r2SCAN predicts that Co3Ge (#221) has a density of 8.92 g/cm³ and a states at Fermi level of 0.69 per eV per atom. r2SCAN predicts that CaPt5Si3 (#5) (non-spin-polarized) has a density of 11.25 g/cm³, a cohesive energy of 5.64 eV/atom and a states at Fermi level of 0.24 per eV per atom. r2SCAN gives TiVP (#189) a density of 5.26 g/cm³, a cohesive energy of 5.36 eV/atom and a states at Fermi level of 0.313 per eV per atom. r2SCAN+rVV10 gives K2Ge3O7 (#136) a density of 3.66 g/cm³, an energy above competing phases of 39 meV/atom and a cohesive energy of 4.77 eV/atom. r2SCAN predicts that La4NiTl12 (#229) has a density of 10.97 g/cm³, an energy above competing phases of 41 meV/atom, a cohesive energy of 3.03 eV/atom and a states at Fermi level of 0.40 per eV per atom. r2SCAN+rVV10 predicts that LiGdN2H2 (#166) has a density of 5.53 g/cm³, an energy above competing phases of 90 meV/atom and a cohesive energy of 4.28 eV/atom. r2SCAN gives CaIrO3-type NaOsO3 a density of 7.83 g/cm³, an energy above competing phases of 56 meV/atom and a cohesive energy of 4.93 eV/atom. r2SCAN predicts that GaCr3S6 (#146) has a density of 4.00 g/cm³, an energy above competing phases of 64 meV/atom and a cohesive energy of 4.03 eV/atom. r2SCAN+rVV10 gives NaW3O9 (#47) a density of 6.86 g/cm³, an energy above competing phases of 82 meV/atom, a cohesive energy of 6.27 eV/atom and a states at Fermi level of 0.23 per eV per atom. r2SCAN+rVV10 predicts that Ra3BiBO3 (#31) has a density of 7.10 g/cm³, an energy above competing phases of 86 meV/atom and a cohesive energy of 5.13 eV/atom. r2SCAN gives YAg3Al2 (#191) a density of 6.73 g/cm³, an energy above competing phases of 73 meV/atom and a states at Fermi level of 0.41 per eV per atom. r2SCAN predicts that InMoF6 (#74) has a density of 3.18 g/cm³, an energy above competing phases of 29 meV/atom and a cohesive energy of 4.33 eV/atom. optB86b-vdW gives Tl2PbGeI6 (#146) a density of 5.71 g/cm³ and an energy above competing phases of 58 meV/atom. r2SCAN+rVV10 gives KAgCu2Cl4 (#23) a density of 3.70 g/cm³, an energy above competing phases of 33 meV/atom and a cohesive energy of 3.23 eV/atom. r2SCAN+rVV10 gives elpasolite Cs2KBiCl6 a density of 3.43 g/cm³, an energy above competing phases of 24 meV/atom and a cohesive energy of 3.23 eV/atom. r2SCAN gives CsMn3CuAs3 (#25) a density of 5.34 g/cm³, a cohesive energy of 3.33 eV/atom and a states at Fermi level of 0.282 per eV per atom. PBEsol predicts that CsRb2Cl3 (P-3m1) has a density of 3.661 g/cm³, a mean distance to the nearest neighbour of 3.378 Å, a lattice constant a of 5.586 Å, a lattice constant c of 6.884 Å, a mean distance from Cs to its 8 nearest neighbours of 3.447 Å and a mean distance from Rb to its 8 nearest neighbours of 3.419 Å. PBE predicts that Li2Sc5Ag (P-6m2) has a density of 3.18 g/cm³, an energy above competing phases of 100 meV/atom, a cohesive energy of 3.27 eV/atom and a states at Fermi level of 1.14 per eV per atom. PBE gives B33 ZrNi (#63) a density of 7.41 g/cm³, an energy above competing phases of -53 meV/atom, a cohesive energy of 5.95 eV/atom and a states at Fermi level of 0.63 per eV per atom. Measurements on it find a cohesive energy of 5.88 eV per atom (B33 (CrB type)). r2SCAN predicts that LuFeCo (#63) has a density of 10.48 g/cm³, an energy above competing phases of 13 meV/atom, a cohesive energy of 4.75 eV/atom and a states at Fermi level of 0.47 per eV per atom. r2SCAN gives Rh5Ga2Sn (Pbam) a density of 10.98 g/cm³, an energy above competing phases of 43 meV/atom, a cohesive energy of 4.98 eV/atom and a states at Fermi level of 0.63 per eV per atom. r2SCAN+D3 predicts that alpha-ZrNI (#59) has a density of 5.29 g/cm³ and an energy above competing phases of -126 meV/atom. Measurements on it find a density of 5.31 g/cm³ (FeOCl type, X-ray density, X-ray powder diffraction). r2SCAN gives VOsSi (#62) a density of 10.75 g/cm³, a cohesive energy of 6.29 eV/atom and a states at Fermi level of 0.317 per eV per atom. r2SCAN+rVV10 gives Tl2ZrSe3 (#11) a density of 7.30 g/cm³, an energy above competing phases of -17 meV/atom and a cohesive energy of 4.18 eV/atom. r2SCAN+rVV10 predicts that LaBr3(ClO2)2 (P-1) has a density of 4.07 g/cm³, an energy above competing phases of 265 meV/atom and a cohesive energy of 3.14 eV/atom. r2SCAN predicts that Co2RhPt (P4/mmm) has a density of 13.23 g/cm³, an energy above competing phases of 20 meV/atom, a cohesive energy of 5.22 eV/atom and a states at Fermi level of 0.75 per eV per atom. PBE gives Fe2B (#70) a density of 7.55 g/cm³, an energy above competing phases of 7 meV/atom, a cohesive energy of 5.66 eV/atom and a states at Fermi level of 0.78 per eV per atom. In experiments on Fe2B (I4/mcm), the density is 7.43 g/cm³. r2SCAN+rVV10 gives Bi2GeTe4 (R-3m) a density of 7.31 g/cm³, an energy above competing phases of 22 meV/atom and a cohesive energy of 2.93 eV/atom. Experiment gives it a density of 7.512 g/cm³ (trigonal, calculated from X-ray cell). r2SCAN predicts that ThTi2H6 (#166) has a density of 6.85 g/cm³, an energy above competing phases of -5 meV/atom, a cohesive energy of 3.81 eV/atom and a states at Fermi level of 0.31 per eV per atom. r2SCAN predicts that Mg(BrO3)2 (#148) has a density of 3.46 g/cm³ and a cohesive energy of 2.88 eV/atom. r2SCAN+rVV10 predicts that KLiGa2Sb2 (P3m1) has a density of 4.47 g/cm³, an energy above competing phases of -14 meV/atom and a cohesive energy of 2.83 eV/atom. r2SCAN predicts that Ti4Cu2C2N (#164) has a density of 5.72 g/cm³, an energy above competing phases of 118 meV/atom, a cohesive energy of 6.03 eV/atom and a states at Fermi level of 0.67 per eV per atom.